When Ba2ZnO3 [C2/c] is calculated with PBEsol, the volume of the unit cell is 814.1 Å³, the number of formula units Z is 8 and the volume per atom is 16.96 Å³.